CAtN (R3m) by LDA => volume of the unit cell (hexagonal axes, Z = 3) 228.5 Å³
CuPdHf₄ (Cmmm) by r2SCAN => unit cell volume 227.6 Å³, number of atoms in the cell 12
CaPd4O8 (R-3m) by MACE-MPA-0 (machine-learned potential) => unit cell volume (hexagonal axes) 558.2 Å³, number of formula units Z 3
Au₃Mg₂Ca (P4/mmm) by mBEEF => cell volume V 115.3 Å³, number of atoms in the cell 6
BiRhS (P2₁3) by MACE-MPA-0 (machine-learned potential) => volume of the unit cell (12 atoms) 241.0 Å³, volume per atom 20.08 Å³
monoclinic Berthollet's salt (P2₁/m) by B3LYP => unit-cell volume (Z = 2) 187.2 Å³, volume per atom 18.72 Å³
In₃Hf₂Zn (P2/m) by PBEsol => unit cell volume 119.5 Å³, number of formula units Z 1
mercurous sulphate (Hg₂SO₄) (P2/c) by r²SCAN+rVV10 => unit-cell volume (14 atoms) 229.3 Å³